With r2SCAN+rVV10, we obtain for PtO2 on SnSe2 an interlayer binding energy per unit area of 15.43 meV/Å^2, an interlayer separation of 3.009 Å and an interfacial dipole of 0.192 eV.

Calculations on the 2D heterostructure Bi2Te2Se/In2Se3-tet with r2SCAN+rVV10 yield an interlayer binding energy per unit area of 12.80 meV/Å^2 and an interlayer separation of 3.566 Å.